Within r2SCAN+U, CrTiO4 (No. 14) is found to have a K/G of 2.10, a longitudinal speed of sound of 9.33 km s⁻¹, a transverse speed of sound of 5.04 km s⁻¹, a mean sound velocity vm of 5.62 km s⁻¹, a Debye temperature of 778 K and a minimum lattice thermal conductivity of 2.3 W/mK.

Within DFT-r2SCAN, RaAuSeF (No. 129) (-1.5% biaxial strain parallel to (110), zero out-of-plane strain) (remark: without LO-TO splitting) is found to have a top zone-centre optical mode of 257 cm⁻¹.

C16H13ClFN3O2S (No. 2) was studied in r2SCAN+rVV10, where its mean net atomic charge of F from Bader analysis equals -0.69 e.

Within MACE-MPA-0 (machine-learned potential), Cs2RuCl6 (Fm-3m) is found to have a mean atomic volume of 33.8 A^3/atom.

Within r2SCAN+rVV10, the Cu2ZnSnS4(001) [I-4]/SrO2(001) [I4/mmm] interface is found to have a work of separation W_sep of 0.488 J m-2, a minimum distance across the interface d_min of 2.01 Å and a potential step due to the interface dipole of 1.04 eV.

CaFeO4 (No. 82) (lattice fixed to that of CaRuO4) was studied in DFT-HSE06, where its average nearest-neighbor distance ⟨dNN⟩ equals 1.777 Å and its average nearest-neighbor distance at the 4-coordinate Fe site equals 1.633 Å.

Within HSE06 with spin–orbit coupling, n-type conduction in InPS4 (No. 82) is found to have a thermopower at 600 K for a doping level of 1e+18 cm⁻³ of -580 μV K⁻¹, a thermopower at 600 K for a doping level of 1e+19 cm⁻³ of -387 μV K⁻¹, a thermopower at 600 K for a doping level of 1e+20 cm⁻³ of -226 μV K⁻¹ and a thermopower at 600 K for a doping level of 1e+21 cm⁻³ of -111 μV K⁻¹.

Within r2SCAN+rVV10, MgGa2Se2S2 (No. 166) is found to have a Ga–S nearest-neighbor distance of 2.18 Å, a Ga–Se nearest-neighbor distance of 2.46 Å and a Mg–S nearest-neighbor distance of 2.56 Å.

Er2TeSe2 (No. 71) was studied in r2SCAN+rVV10 (remark: 4f levels left out), where its E_above_hull equals 16 meV atom⁻¹, its crystal density equals 6.77 g/cm3 and its heat of formation with spin-orbit effects included equals -1.979 eV per atom.

Ti5FeRh4 (P4/mmm) was studied in DFT-r2SCAN, where its D(EF) equals 0.71 per eV per atom.

Mg2NbN3 (No. 15) was studied in DFT-r2SCAN, where its average phonon frequency of the Mg atoms equals 317 cm⁻¹, its average phonon frequency of the Nb atoms equals 252 cm⁻¹ and its average phonon frequency of the N atoms equals 527 cm⁻¹.

Within DFT-r2SCAN, Cu2ScAlO4 (No. 164) (calculated at 300 K) is found to have an upper cut-off frequency enclosing 50% of the integrated spectral thermal conductivity κ(ω) of 98 cm⁻¹ and an upper cut-off frequency enclosing 90% of the integrated spectral thermal conductivity κ(ω) of 294 cm⁻¹.

Within DFT-PBEsol, DyTi2Co2 (No. 139) (uniaxial strain ∥ [100]: -0.75%) is found to have a density of electronic states g(E) within roughly 0.2 eV on either side of the Fermi level of 2.398 states/eV per atom, a spin polarisation near the Fermi level of -63.52 %, a maximum spin magnetic moment on a single atom of 4.781 μB, a ΔE vs. the undeformed cell of 0.394 meV atom⁻¹ and a uniaxial tensile stress (negative in compression) of -1.047 GPa.

A N dopant on a S site in La3MgAlS7 (No. 173) (2b site (1/3, 2/3, 0.78)) was studied in DD-RSH-CAM (remark: further charges may be stable), where its (+1/0) level relative to the valence band maximum equals 0.25 eV, its (+1/0) level's depth below the conduction band minimum equals 3.50 eV, its (0/-1) level relative to the valence band maximum equals 0.46 eV and its (0/-1) level's depth below the conduction band minimum equals 3.29 eV.

Within r2SCAN+U+rVV10 shifted to the HSE06 gap, CoScCl6 (No. 5) is found to have a n(0) of 2.01, a high-frequency dielectric constant of 4.02, a RI at 589 nm of 2.09, a static electronic birefringence of 0.073, a double refraction for 589 nm light of 0.089 and an Abbe number (νd) of 14.

Within DFT-r2SCAN, LiScAs2O7 (No. 5) is found to have a valence-band separation Ev1 − Ev2 of 0.15 eV.

Within DFT-PBEsol, FrInTe2 (P63/mmc) is found to have an elastic constant C13 of 18.80 GPa, an elastic constant C33 of 54.24 GPa, an elastic constant C44 of 13.35 GPa, a νH of 0.315, a longitudinal sound velocity vl (polycrystalline) of 2.606 km s⁻¹ and a transverse wave speed cT in a polycrystalline solid of 1.354 km s⁻¹.

Within DFT-PBEsol, Au3Ag2 (No. 12) (+2.4% biaxial strain parallel to (001), zero out-of-plane strain) is found to have a density of electronic states g(E) within roughly 0.2 eV on either side of the Fermi level of 0.269 states/eV per atom, a ΔE vs. the undeformed cell of 17.68 meV atom⁻¹ and a mean in-plane normal stress in the tension-positive convention of 6.540 GPa.

Within DFT-r2SCAN, ZnIn2SnAs4 (No. 121) is found to have a B0 of 60 GPa.

In2As2TeSSe4 (P3m1) (1 + 1 superlattice) was studied in MVS, where its reciprocal of the direction-averaged inverse hole effective mass equals 0.738 mₑ.

SrCaMgF6 (No. 163) was studied in DFT-HSE06, where its computed bandgap equals 9.06 eV.

KAlO2 (No. 164) was studied in DFT-r2SCAN, where its computed bandgap equals 5.13 eV.

Within DFT-r2SCAN, the (01-12) face of SrGeF6 (No. 148) (F termination above 2 F) is found to have an occupied surface-state energy relative to the VBM of 0.30 eV and an isotropic surface stress f (tensile positive) of 0.2 N/m.

Sb2Te3 (No. 12) was studied in r2SCAN+rVV10, where its elastic constant C44 equals 34.9 GPa, its elastic constant C55 equals 17.6 GPa, its elastic constant C66 equals 11.9 GPa, its elastic constant C15 equals -8.5 GPa, its elastic constant C25 equals 8.0 GPa and its elastic constant C35 equals -1.1 GPa.

Within DFT-r2SCAN, GaAl3P4 (No. 215) is found to have a mass-specific heat capacity at room temperature of 0.608 J g⁻¹ K⁻¹.

Within DFT-r2SCAN, MnB (No. 63) is found to have an unscreened Drude plasma frequency ħω_p of 3.71 eV, a lowest of the three principal unscreened plasma energies of 3.19 eV, a lowest plasmon excitation energy of 10.33 eV, a solar absorptance at zero transmittance of 44 %, a visible light transmission (VLT) through a 10 nm film of 22 % and a hyperbolic window width of 0.00 eV.

YPt3Si (No. 99) was studied in DFT-r2SCAN, where its mean atomic volume equals 17.7 A^3/atom.

MnInSn2Se4 (No. 10) was studied in r2SCAN+rVV10, where its Mn–Se nearest-neighbor distance equals 2.77 Å, its In–Se nearest-neighbor distance equals 2.88 Å and its Sn–Se nearest-neighbor distance equals 2.93 Å.

Within DFT-r2SCAN, Sc7Cu2Te2 (No. 44) (remark: the magnetic order is undecided) is found to have a maximum atomic magnetic moment μ_max of 0.19 μB, a magnetic polarization J of 0.09 T, an absolute spin polarisation at the Fermi level of 19 % and an energetic preference for ferromagnetism over the lowest-lying alternative ordering of 2 meV per magnetic atom.

calcite-type ScBO3 was studied in DFT-r2SCAN, where its linear thermal expansion coefficient αa at room temperature equals 1.6 ppm/K, its coefficient of linear thermal expansion (CLTE) parallel to b at room temperature equals 1.6 ppm/K and its coefficient of thermal expansion (CTE) in the c direction at room temperature equals 12.2 ppm/K. Experiment gives ScBO3 (R-3c) a linear thermal expansion coefficient of 1.24 10⁻⁶/K (calcite type, in the basal plane, 298 K) and a linear thermal expansion coefficient of 9.72 10⁻⁶/K (calcite type, along c, 298 K).

Within DFT-r2SCAN, La2Zr2O5Se2 (No. 139) is found to have a B0 of 112 GPa.

scheelite ZrGeO4 was studied in DFT-r2SCAN, where its average second-order on-site IFC of Zr atoms equals 343 N/m, its average second-order on-site IFC of Ge atoms equals 516 N/m and its average second-order on-site IFC of O atoms equals 267 N/m.